First-principles data

Calculations on Ho(OH)2Cl in P21/m (at a temperature of 300 K) with r2SCAN+rVV10 yield a cubic forces at classical thermal displacements percent of harmonic of 18.
Calculations on KNaAl2O(AsO4)2 in Pnma (at a temperature of 300 K) with r²SCAN yield a cubic forces at classical thermal displacements percent of harmonic of 15, a four phonon percent of heat carrying phonons scattering of 18 and a tunnelling percent of conductivity of 51.
Calculations on NASICON-type SrZr4(PO4)6 (at a temperature of 300 K) with r²SCAN yield a cubic forces at classical thermal displacements percent of harmonic of 12.
With r2SCAN+U, we obtain for CaMn2F6 in P42/mnm (at a temperature of 300 K) a cubic forces at classical thermal displacements percent of harmonic of 25, a four phonon percent of heat carrying phonons scattering of 20 and a tunnelling percent of conductivity of 17.
With r²SCAN, we obtain for LiCrS2 in P-3m1 (at 600 K) a cubic forces at classical thermal displacements percent of harmonic of 23, a four phonon percent of heat carrying phonons scattering of 24 and a tunnelling percent of conductivity of 7.
With r²SCAN, we obtain for KHoP4O12 in C2/c (at a temperature of 600 K) a cubic forces at classical thermal displacements percent of harmonic of 18, a four phonon percent of heat carrying phonons scattering of 28 and a tunnelling percent of conductivity of 57.
Calculations on Sr3BiN in P63/mmc (at a temperature of 300 K) with r2SCAN+rVV10 yield a cubic forces at classical thermal displacements percent of harmonic of 15, a four phonon percent of heat carrying phonons scattering of 13 and a tunnelling percent of conductivity of 5.
With r2SCAN+rVV10, we obtain for CsAuO in I4/mmm (at 300 K) a cubic forces at classical thermal displacements percent of harmonic of 23, a four phonon percent of heat carrying phonons scattering of 9 and a tunnelling percent of conductivity of 7.
Calculations on Ca3NF3 in Pm-3m (at a temperature of 300 K) with r²SCAN yield a cubic forces at classical thermal displacements percent of harmonic of 15, a four phonon percent of heat carrying phonons scattering of 15 and a tunnelling percent of conductivity of 3.
Calculations on ditungsten nitride (W2N) in P63/mmc (at a temperature of 300 K) with r²SCAN yield a cubic forces at classical thermal displacements percent of harmonic of 12, a four phonon percent of heat carrying phonons scattering of 9 and a tunnelling percent of conductivity of 0.00.
With r²SCAN, we obtain for Sr2BN2Cl in Pnma (at a temperature of 600 K) a cubic forces at classical thermal displacements percent of harmonic of 24, a four phonon percent of heat carrying phonons scattering of 25 and a tunnelling percent of conductivity of 26.
Calculations on lanthanum cobalt manganite (La2CoMnO6) in R-3 (at a temperature of 300 K) with r2SCAN+U yield a cubic forces at classical thermal displacements percent of harmonic of 14, a four phonon percent of heat carrying phonons scattering of 19 and a tunnelling percent of conductivity of 17.